First-principles data

According to DFT (r2SCAN), amorphous Si-Ti-Ta-O-N (cation ratio Si:Ti:Ta = 87:8:5, N/(N+O) = 0.06) (remark: a learned potential made the glass) has a calculated gap with tail states of 2.349 eV.